First-principles data

compound  symmetry  case  method  remark  result
Gd3O4Br  Cmcm  -  DFT-r2SCAN  -  energy above hull 0.0 meV/atom; cohesive energy 6.62 eV/atom; density 7.06 g/cm³
trigonal ZrNb2Te6  P-31m  -  r2SCAN+D4  the magnetic order is undecided  magnetic moment 0.00 μB/atom
Ag8InGa2  C2/m  -  DFT-r2SCAN  -  mean Bader charge (Ag) -0.11 e; mean Bader charge (In) 0.44 e; mean Bader charge (Ga) 0.23 e
tetragonal SrPbO2  P4mm  -  SCAN  doubtful: it includes the strain energy of another functional's geometry  energy of mixing from PbO and SrO in the P4/nmm structure -9.743 meV/atom
orthorhombic Rb6Si10O23  Amm2  -  DFT-r2SCAN  -  electrons per atom (filled shells, Rb 4p) 6.0; band centre from the valence band top (filled shells, Rb 4p) -8.82 eV; electrons per atom (filled shells, Si 3p) 0.9; band centre from the valence band top (filled shells, Si 3p) -4.96 eV; electrons per atom (filled shells, O 2p) 5.2; band centre from the valence band top (filled shells, O 2p) -2.95 eV
SnTeS4  P2/m  +4.5% shear strain between [100] and [010]  HSE06+D3  doubtful  hole mass (harmonic mean over directions) 0.655 m_e
monoclinic C11H13N5O4  P21  -  r2SCAN+rVV10  -  volume 8.8 Å³/atom
Cr3Si-type Mo3Sn  -  Ge at the Mo position (GeMo), 1-in-24 replacement  DFT-PBEsol  -  density of states within about 0.4 eV of the Fermi level 0.594 states/eV per atom
orthorhombic Sc3HfGeSi7  Pmm2  -  DFT-r2SCAN  -  field gradient Vzz (Hf) 3.03 ×10²¹ V/m²; field gradient's asymmetry (Hf) 0.73; quadrupole coupling size (Hf) 247 MHz; highest NQR line (Hf) 49.9 MHz; field gradient Vzz (Ge) 9.16 ×10²¹ V/m²; field gradient's asymmetry (Ge) 0.71
tetragonal Sc5Bi4Te  I4/m  -  r2SCAN+rVV10  -  bulk modulus 67 GPa
triclinic FeTiO3  P-1  start: r²SCAN+U  G0W0@r2SCAN+U  -  band gap by G0W0 from r2SCAN+U 1.80 eV; least direct gap within one spin by G0W0 from r2SCAN+U 1.86 eV; splitting of the conduction edge between the spins by G0W0 from r2SCAN+U 0.00 eV; splitting of the valence edge between the spins by G0W0 from r2SCAN+U 0.00 eV
cubic Zr3Zn  Pm-3m  -  SCAN  -  computed band gap 0.00 eV
Sr6Y2Al4O15  C2  -  DFT-r2SCAN  signs depend on the cell's orientation  piezoelectric strain coefficient (d34) 1.4 pC/N; piezoelectric strain coefficient (d36) 1.7 pC/N
orthorhombic Ta2O5  Pmmn  -  DFT-r2SCAN  -  percent change of axes for 1 percent of volume (a) 0.33; percent change of axes for 1 percent of volume (b) 0.27; percent change of axes for 1 percent of volume (c) 0.40
HfGe2(001)/BiNbO4(010) junction  -  -  r2SCAN+rVV10  this method failed a lab check: work of separation  work of separation 0.834 J/m²
trigonal Li2PbF6  P-31m  -  vdW-DF2  doubtful  hole mass (harmonic mean over directions) 6.207 m_e
orthorhombic CaAu2Ga5  Immm  -  DFT-r2SCAN  -  states at the Fermi level 0.33 per eV per atom
Ba2Ni2Ga3  C2/m  -  DFT-r2SCAN  -  states at the Fermi level 0.58 per eV per atom
cubic CaMgIn2  Fm-3m  -  DFT-r2SCAN  -  computed band gap 0.00 eV
hexagonal Ti2RhPdGa2  P-6m2  neutral Rh on the Ga site (RhGa) (next to 3 Pd, 2 Rh and 6 Ti), 36-site supercell  DFT-r2SCAN  -  density of states within about 0.4 eV of the Fermi level 0.591 states/eV per atom
trigonal K3Mg2HgF9  P-3m1  -  DFT-r2SCAN  -  formation energy -3.09 eV/atom
rhombohedral AgNiF3  R-3  -  DFT-HSE06  -  sizes of the largest moments within atomic spheres (Ni) 1.76 μB
rhombohedral ordered Mg0.5Zn0.5O  R3m  pressure: 10 GPa  PET-MAD-S 1.6+D3(BJ) (machine-learned potential)  -  mean lattice thermal conductivity at 300 K 43.98 W/(m K); lattice thermal conductivity across the c axis at 300 K 49.90 W/(m K); lattice thermal conductivity along the c axis at 300 K 32.15 W/(m K); mean lattice thermal conductivity at 300 K with a single isotope of each element 48.23 W/(m K)
tetragonal YNi2B2C  I4/mmm  +3% [001]/[100] shear strain  SevenNet-l3i5 (machine-learned potential)  -  energy relative to the unstrained cell 1.378 meV/atom; shear stress 1.375 GPa